Computed values

K2 Se4 Sn1 U1 in P2/m; r2SCAN+rVV10; formation energy relative to the convex hull: 6 meV/atom; atomization energy per atom: 4.08 eV/atom; density ρ: 5.21 g/cm³; E$_{form}$ (SOC): -1.315 eV/atom